DFT results

r²SCAN+rVV10 shifted to the HSE06 gap predicts that C₂₀H₁₄BN (P2₁, #4) has a photon energy hν at the 1 per micron onset of direct absorption of 2.93 eV, a theoretical energy difference ΔE (absorption onset minus band gap) of 0.08 eV, a photon energy hν at the 10 per micron onset of direct absorption of 3.07 eV, an α at 589 nm (direct transitions only) of 0.00 per μm and an ideal solar cell efficiency η (thickness L = 0.5 μm, direct absorption) of 5.0 %.
r²SCAN shifted to the HSE06 gap gives NaAg2(HF2)F2 (Fmm2) a photon energy hν at the 1 per micron onset of direct absorption of 3.95 eV, a theoretical energy difference ΔE (absorption onset minus band gap) of 1.36 eV, a photon energy hν at the 10 per micron onset of direct absorption of 4.82 eV, an α at 589 nm (direct transitions only) of 0.00 per μm and an ideal solar cell efficiency η (thickness L = 0.5 μm, direct absorption) of 0.0 %.